Computed values

| formula | symmetry | case | method | remark | result |
|---|---|---|---|---|---|
| Ag₂SnSe₂S | Cmc2₁ | p-type conduction | HSE06 + spin-orbit coupling | - | highest power factor over relaxation time (300 K) 9.7 ×10¹⁰ W/(m K² s); highest power factor over relaxation time (600 K) 25 ×10¹⁰ W/(m K² s); highest power factor over relaxation time (900 K) 39 ×10¹⁰ W/(m K² s) |
| C6H4Ag2N4 | P21/c | electrons | HSE06 + spin-orbit coupling | - | highest power factor over relaxation time (300 K) 6.9 ×10¹⁰ W/(m K² s); highest power factor over relaxation time (600 K) 13 ×10¹⁰ W/(m K² s); highest power factor over relaxation time (900 K) 18 ×10¹⁰ W/(m K² s) |
| Bi2Si3O9 | P63/m | holes | HSE06 + spin-orbit coupling | - | highest power factor over relaxation time (600 K) 17 ×10¹⁰ W/(m K² s); highest power factor over relaxation time (900 K) 26 ×10¹⁰ W/(m K² s) |
| magnesium germanium diphosphide (MgGeP₂) | P4̄m2 | mobile electrons | r²SCAN + spin-orbit coupling | The undoped crystal's own electrons and holes change the coefficient by 10 μV/K or more up to 10¹⁸ per cm³ at 600 K and up to 10¹⁹ at 900 K, and the second set's often at heavier doping and lower temperature too. Those values hang on the gap, and on giving electrons and holes the same relaxation time. r2SCAN usually makes a gap too narrow. HSE06 gives these bands a gap of 1.01 eV | highest power factor over relaxation time (with a coefficient of at least 100 microvolt per K, 300 K) 5.8 ×10¹⁰ W/(m K² s); highest power factor over relaxation time (with a coefficient of at least 100 microvolt per K, 600 K) 17 ×10¹⁰ W/(m K² s); highest power factor over relaxation time (with a coefficient of at least 100 microvolt per K, 900 K) 50 ×10¹⁰ W/(m K² s) |